DFT results

Ca2Ag3InAl4 [P-4m2] was studied in DFT-r2SCAN, where its energy width ΔE of the hyperbolic window equals 0.00 eV and its mean imaginary part of the interband dielectric function from 800 to 2500 nm equals 26.
Pt2AuZn8 [Immm] was studied in DFT-r2SCAN, where its energy width ΔE of the hyperbolic window equals 0.00 eV and its mean imaginary part of the interband dielectric function from 800 to 2500 nm equals 46.
Within DFT-r2SCAN, Rh2IrPd [R-3m] is found to have an energy width ΔE of the hyperbolic window of 0.00 eV and a mean imaginary part of the interband dielectric function from 800 to 2500 nm of 98.
Within DFT-r2SCAN, Ni7SiAs2P2 [I4/mmm] is found to have an energy width ΔE of the hyperbolic window of 0.25 eV and a mean imaginary part of the interband dielectric function from 800 to 2500 nm of 45.
Y3SnS2 [P-3m1] was studied in DFT-r2SCAN, where its energy width ΔE of the hyperbolic window equals 0.00 eV and its mean imaginary part of the interband dielectric function from 800 to 2500 nm equals 28.
Sr3CaRh [C2/m] was studied in DFT-r2SCAN, where its energy width ΔE of the hyperbolic window equals 0.00 eV and its mean imaginary part of the interband dielectric function from 800 to 2500 nm equals 31.
Within DFT-r2SCAN, Ca2YZn6 [P6/mmm] is found to have an energy width ΔE of the hyperbolic window of 0.00 eV and a mean imaginary part of the interband dielectric function from 800 to 2500 nm of 33.
YCoAl4 [Pmma] was studied in DFT-r2SCAN, where its energy width ΔE of the hyperbolic window equals 0.00 eV and its mean imaginary part of the interband dielectric function from 800 to 2500 nm equals 31.